DFT results

1. LiTaO$_{3}$ (Pnma, orthorhombic): r²SCAN with the gap of HSE06, with independent particles n$_{max}$ at 532 nm 2.28